Computed values

formula  space group  functional  result
Sr2Cu3  P-3m1, trigonal  r²SCAN+rVV10  cell volume (Z = 1) 132.2 Å³
MgZn2SSe2  I-4m2  PBEsol  cell volume 269.3 Å³; number of atoms in the cell 12; volume per atom 22.44 Å³
ErCl3  C2/m  optB86b-vdW  cell volume (Z = 4) 465.0 Å³
LaAl6  P4_2/mnm, tetragonal  r2SCAN  cell volume (14 atoms) 274.7 Å³
KNaMg2H3F3  R-3m, rhombohedral  r²SCAN+rVV10  cell volume (hexagonal axes) 359.4 Å³; number of formula units Z 3; volume per atom 11.98 Å³
Ge3SeTe2  Pmmn, orthorhombic  PBEsol  cell volume 293.1 Å³; number of formula units Z 2
AgCuAl2  I-4m2  HSE06  cell volume (8 atoms) 121.7 Å³
Ga16Sn7OsO32  Cm, monoclinic  r2SCAN  cell volume 1649 Å³; number of formula units Z 2
HfZr2GeS8  C222, orthorhombic  MACE-MPA-0 (machine-learned potential)  cell volume 584.6 Å³; number of formula units Z 2; volume per atom 24.36 Å³
SrAgGaN  P4/nmm, tetragonal  PBEsol  cell volume 148.0 Å³; number of atoms in the cell 8
sodium (Na)  Im-3m, cubic  PW91  cell volume (2 atoms) 73.11 Å³
B20 PtAl  P213  r2SCAN  cell volume (Z = 4) 116.1 Å³; volume per atom 14.51 Å³
PtCu3  Pm-3m  r2SCAN  cell volume (Z = 1) 50.00 Å³; volume per atom 12.50 Å³
LaPtGa2Al  Imm2, orthorhombic  r2SCAN  cell volume 200.5 Å³; number of formula units Z 2
TeO3  Pnma  MACE-MPA-0+D3(BJ) (machine-learned potential)  cell volume 192.6 Å³; number of atoms in the cell 16
spinel Sn3N4  Fd-3m  r2SCAN  cell volume (56 atoms) 740.2 Å³